Formula, Symmetry, Method, Result
La5TiIn2N2, I4/mmm, PBEsol, cell volume V 476.6 Å³; number of atoms in the cell 20
NaB3O5, P21/c, LAK, cell volume V (108 atoms) 1182 Å³
AlGaNP, Pmm2, AM05, cell volume V (Z = 1) 60.28 Å³
PdHf5, Cmmm, PET-OMAD-S (machine-learned potential), cell volume V (12 atoms) 242.6 Å³
AgCdScY, P4mm, PBEsol, cell volume V 88.40 Å³; number of atoms in the cell 4
CaSrO2, R-3m, HSE06, cell volume V (hexagonal axes) 186.3 Å³; number of formula units Z 3
Pt3PdZr2Mg2, Imm2, PBEsol, cell volume V 561.2 Å³; number of atoms in the cell 32
Pd5Re, Cmmm, r2SCAN+rVV10, cell volume V 174.9 Å³; number of atoms in the cell 12
Sc4MgC2Sb, P-6m2, r2SCAN, cell volume V (Z = 1) 150.1 Å³
AuCuBr2Cl2, C2/c, r2SCAN+rVV10, cell volume V (24 atoms) 630.0 Å³
InAg5, P4/mmm, PET-OMAD-S (machine-learned potential), cell volume V (6 atoms) 105.5 Å³
ZnMgC, P-43m, PBEsol, cell volume V 144.6 Å³; number of formula units Z 4; volume per atom 12.05 Å³
Os3Ti3Si2P, P-62m, r2SCAN+rVV10, cell volume V 126.9 Å³; number of formula units Z 1; volume per atom 14.10 Å³
indium(II) selenide (InSe), Pnnm, r2SCAN+rVV10, cell volume V 210.2 Å³; number of formula units Z 4
rutile MnF2, P42/mnm, r2SCAN, cell volume V 78.10 Å³; number of formula units Z 2
Mo2W, I4/mmm, r2SCAN, cell volume V (6 atoms) 94.38 Å³; volume per atom 15.73 Å³
HgCuRb2Cl6, I4/mmm, r2SCAN+rVV10, cell volume V (Z = 2) 533.4 Å³; volume per atom 26.67 Å³
TiZrSr2O6, Pmm2, MACE-MPA-0 (machine-learned potential), cell volume V (10 atoms) 138.0 Å³
PtTa7, I4/mmm, HSE06, cell volume V (Z = 2) 280.0 Å³
LaLiTe2, R-3m, r2SCAN, "cell volume V (hexagonal axes, Z = 3) 385.3 Å³"
In2Al2AsBi3, P3m1, vdW-DF3-opt1, cell volume V (8 atoms) 259.9 Å³
α-cobalt(II) metavanadate, C2/m, r2SCAN+U, cell volume V 201.1 Å³; number of atoms in the cell 18
SiAs2O4F2, P1, PBE, cell volume V 188.6 Å³; number of formula units Z 1
SnInMg4, P4/mmm, r2SCAN, cell volume V (6 atoms) 154.7 Å³